First-principles data

HSE06 predicts that the Pt-Ni-Bi compound Pt6NiBi [No. 123] (remark: doubtful) has an average volume per atom of 15.9 Å³/atom.
PBEsol predicts that CsKNaP (cesium potassium sodium phosphide) [No. 164] (remark: doubtful: it relaxed to a cell whose proportions differ from the given one's by over 8%) has a C13 of 7.85 GPa, a C33 of 6.84 GPa, a C44 of 9.58 GPa, a Hill-averaged Poisson ratio of 0.210, an aggregate compressional wave velocity VP of 2.713 km/s and a transverse acoustic velocity vT in polycrystalline form of 1.643 km/s.
r2SCAN predicts that BaLaZrN3 [P21/m] (at 600 K) has a lattice component of thermal conductivity (κl) of 2.3 W/(m K), a kL (no isotope scattering) of 2.3 W/(m K), a polycrystalline lattice thermal conductivity (100 nm grain size) of 2.0 W/(m K), a thermal diffusivity due to phonons of 1.0 mm²/s, a CV of 2.24 MJ/(m³ K) and a heat-capacity-weighted anharmonic linewidth-to-frequency ratio in percent of 6.9.
r2SCAN predicts that PdGeF6 [P-31c] has an average atomic basin volume of palladium from Bader analysis of 14.7 Å3, an average atomic basin volume of germanium from Bader analysis of 5.4 Å3 and an average atomic basin volume of fluorine from Bader analysis of 12.8 Å3.
r²SCAN+rVV10 with HSE06 band edges predicts that Tm on Cs's site in CsTmZnTe3 [Cmcm] (in the growth that favours it most) (remark: further charges may be stable) has a defect formation energy of the +2 charge state for EF at the valence band edge of 0.25 eV, a defect formation energy of the +1 charge state for EF at the valence band edge of 1.49 eV and a defect formation energy of the 0 charge state for EF at the valence band edge of 3.08 eV.
r²SCAN + SOC gives n-type carriers in PtTi3S8 (platinum titanium sulfide) [No. 166] (remark: The undoped crystal's own electrons and holes change the coefficient by 10 μV/K or more up to 10¹⁸ per cm³ at 300 K, up to 10¹⁹ at 600 K and up to 10²⁰ at 900 K, and the second set's often at heavier doping and lower temperature too. Those values, of which some even have their sign reversed, hang on the gap, and on giving electrons and holes the same relaxation time. r2SCAN usually makes a gap too narrow. HSE06 gives these bands a gap of 0.74 eV) a S at carrier concentration 1e+18 cm⁻³ and T = 300 K of -466 μV K⁻¹, a S at carrier concentration 1e+19 cm⁻³ and T = 300 K of -291 μV K⁻¹, a S at carrier concentration 1e+20 cm⁻³ and T = 300 K of -142 μV K⁻¹ and a S at carrier concentration 1e+21 cm⁻³ and T = 300 K of -91 μV K⁻¹.
r2SCAN predicts that VNi9Si2 (vanadium nickel silicide) [No. 123] (remark: metallic, and in good metals electrons carry most of the heat) has a B/G ratio of 2.09, a longitudinal acoustic velocity of 6.86 km/s, a transverse speed of sound of 3.71 km/s, an average sound speed v_avg of 4.14 km/s, a TD of 562 K and a theoretical minimum κL of 1.7 W/(m K).
vdW-DF-cx gives ordered GeS0.5Se0.5Te [No. 156] a lowest optical-branch frequency at the BZ center (negative for an imaginary mode) of 19.69 cm^-1.